With r²SCAN+rVV10, we obtain for Cu2Ga2Te3S (space group No. 5) (calculated at 600 K) a lattice thermal conductivity of 3.6 W/(m K), an isotopically pure lattice thermal conductivity of 3.6 W/(m K), a lattice thermal conductivity in 100 nm grains of 2.2 W/(m K), a lattice thermal diffusivity of 2.1 mm²/s, an isochoric heat capacity of 1.66 MJ/(m³ K) and a heat capacity weighted anharmonic linewidth percent of frequency of 3.8.

With r²SCAN+rVV10, we obtain for PaS2I (space group No. 59) (calculated at 300 K) a lattice thermal conductivity of 3.8 W/(m K), an isotopically pure lattice thermal conductivity of 3.8 W/(m K), a lattice thermal conductivity in 100 nm grains of 2.8 W/(m K), a lattice thermal diffusivity of 2.9 mm²/s, an isochoric heat capacity of 1.30 MJ/(m³ K) and a heat capacity weighted anharmonic linewidth percent of frequency of 1.1.

Calculations on Mg2Cd3TeS4 (space group No. 119) (calculated at 300 K) with r²SCAN+rVV10 yield a lattice thermal conductivity of 3.7 W/(m K), an isotopically pure lattice thermal conductivity of 3.8 W/(m K), a lattice thermal conductivity in 100 nm grains of 2.5 W/(m K), a lattice thermal diffusivity of 2.5 mm²/s, an isochoric heat capacity of 1.48 MJ/(m³ K) and a heat capacity weighted anharmonic linewidth percent of frequency of 2.0.

Calculations on Ba2MnTiO6 (space group No. 166) (calculated at 300 K) with r²SCAN+U yield a lattice thermal conductivity (a) of 5.2 W/(m K), a lattice thermal conductivity (b) of 5.2 W/(m K) and a lattice thermal conductivity (c) of 5.9 W/(m K).

Calculations on Ag2In2GeS6 (space group No. 9) (calculated at 300 K) with DFT-r2SCAN yield a lattice thermal conductivity (a) of 0.68 W/(m K), a lattice thermal conductivity (b) of 0.52 W/(m K) and a lattice thermal conductivity (c) of 0.77 W/(m K).

Calculations on strontium nitride bromide (Sr2NBr) (space group No. 166) (calculated at 300 K) with DFT-r2SCAN yield a lattice thermal conductivity (a) of 4.2 W/(m K), a lattice thermal conductivity (b) of 4.2 W/(m K) and a lattice thermal conductivity (c) of 2.4 W/(m K).

Calculations on Ba3Ge6O12N2 (space group No. 147) (calculated at 600 K) with DFT-r2SCAN yield a lattice thermal conductivity of 1.1 W/(m K), an isotopically pure lattice thermal conductivity of 1.1 W/(m K), a lattice thermal conductivity in 100 nm grains of 1.1 W/(m K), a lattice thermal diffusivity of 0.46 mm²/s, an isochoric heat capacity of 2.49 MJ/(m³ K) and a heat capacity weighted anharmonic linewidth percent of frequency of 5.6.

With DFT-r2SCAN, we obtain for BaCdAsF (space group No. 129) (calculated at 300 K) a lattice thermal conductivity of 3.1 W/(m K), an isotopically pure lattice thermal conductivity of 3.2 W/(m K), a lattice thermal conductivity in 100 nm grains of 2.1 W/(m K), a lattice thermal diffusivity of 1.9 mm²/s, an isochoric heat capacity of 1.69 MJ/(m³ K) and a heat capacity weighted anharmonic linewidth percent of frequency of 2.6.

Calculations on PrCd3P3 (space group No. 194) (calculated at 300 K) with DFT-r2SCAN yield a lattice thermal conductivity (a) of 3.1 W/(m K), a lattice thermal conductivity (b) of 3.1 W/(m K) and a lattice thermal conductivity (c) of 0.94 W/(m K).

Calculations on Sm2SnS5 (space group Pbam) (at 300 K) with DFT-r2SCAN yield a lattice thermal conductivity (a) of 2.4 W/(m K), a lattice thermal conductivity (b) of 3.2 W/(m K) and a lattice thermal conductivity (c) of 4.6 W/(m K).

With r²SCAN+U, we obtain for sarcopside-type Co3(PO4)2 (space group P21/c) (at 600 K) a lattice thermal conductivity (a) of 2.2 W/(m K), a lattice thermal conductivity (b) of 2.8 W/(m K) and a lattice thermal conductivity (c) of 2.1 W/(m K).

With DFT-r2SCAN, we obtain for SrGa4S7 (space group No. 31) (calculated at 300 K) a lattice thermal conductivity of 1.0 W/(m K), an isotopically pure lattice thermal conductivity of 1.0 W/(m K), a lattice thermal conductivity in 100 nm grains of 0.82 W/(m K), a lattice thermal diffusivity of 0.64 mm²/s, an isochoric heat capacity of 1.60 MJ/(m³ K) and a heat capacity weighted anharmonic linewidth percent of frequency of 2.9.

Calculations on cadmium sulphide (CdS) (space group No. 136) (calculated at 300 K) with r²SCAN+rVV10 yield a lattice thermal conductivity of 4.4 W/(m K), an isotopically pure lattice thermal conductivity of 4.5 W/(m K), a lattice thermal conductivity in 100 nm grains of 3.1 W/(m K), a lattice thermal diffusivity of 3.0 mm²/s, an isochoric heat capacity of 1.46 MJ/(m³ K) and a heat capacity weighted anharmonic linewidth percent of frequency of 2.0. Measurements on CdS (wurtzite, P63mc) find a thermal conductivity of 16 W/(m K) (298 K).

With r²SCAN+rVV10, we obtain for AuGaSe2 (space group No. 9) (calculated at 300 K) a lattice thermal conductivity of 1.1 W/(m K), an isotopically pure lattice thermal conductivity of 1.2 W/(m K), a lattice thermal conductivity in 100 nm grains of 0.80 W/(m K), a lattice thermal diffusivity of 0.69 mm²/s, an isochoric heat capacity of 1.66 MJ/(m³ K) and a heat capacity weighted anharmonic linewidth percent of frequency of 5.2.

With r²SCAN+U, we obtain for GdMnGe2O7 (space group No. 67) (calculated at 600 K) a lattice thermal conductivity of 3.6 W/(m K), an isotopically pure lattice thermal conductivity of 3.6 W/(m K), a lattice thermal conductivity in 100 nm grains of 2.8 W/(m K), a lattice thermal diffusivity of 1.1 mm²/s, an isochoric heat capacity of 3.29 MJ/(m³ K) and a heat capacity weighted anharmonic linewidth percent of frequency of 3.0.

Calculations on MnPSe4 (space group No. 12) (calculated at 600 K) with r²SCAN+rVV10 (remark: metallic, and in good metals electrons carry most of the heat; the lattice part leaves out scattering by electrons, so may be too high) yield a lattice thermal conductivity (a) of 0.88 W/(m K), a lattice thermal conductivity (b) of 5.7 W/(m K) and a lattice thermal conductivity (c) of 7.1 W/(m K).